Within GGA-PBEsol, Hf3TiS8 [R-3m] (remark: doubtful: the cell and its end members may not have kept one structure) is found to have an energy of mixing from TiS2 and HfS2 in the Fd-3m structure of 9.362 meV/atom.